DFT results

1. glassy SiC:H (20 at.% Si, 54 at.% C and 26 at.% H, 1.998 g/cm3): r²SCAN+rVV10 (remark: a learned potential made the glass; this method failed its lab check; its conductivities tend to be low) diffuson thermal conductivity (Allen-Feldman) at 300 K 0.762 W/(m K), thermal diffusivity a (T = 300 K) 0.438 mm²/s
2. glassy Ti–Nb–Ta–Hf–O (9.2 at.% Ti, 8 at.% Nb, 7.4 at.% Ta, 6.2 at.% Hf and 69.2 at.% O): r²SCAN+rVV10 (remark: a learned potential made the glass; this method failed its lab check; its conductivities tend to be low) diffuson thermal conductivity (Allen-Feldman) at 300 K 0.790 W/(m K), thermal diffusivity a (T = 300 K) 0.341 mm²/s
3. amorphous As24Sb21Ge9Se46: r²SCAN+rVV10 (remark: a learned potential made the glass; this method failed its lab check; its conductivities tend to be low) diffuson thermal conductivity (Allen-Feldman) at 300 K 0.145 W/(m K), thermal diffusivity a (T = 300 K) 0.109 mm²/s
4. glassy Al–Hf–O–N (34.3 at.% Al, 9.1 at.% Hf, 30.6 at.% O and 26 at.% N): r²SCAN+rVV10 (remark: a learned potential made the glass; this method failed its lab check; its conductivities tend to be low) diffuson thermal conductivity (Allen-Feldman) at 300 K 1.05 W/(m K), thermal diffusivity a (T = 300 K) 0.438 mm²/s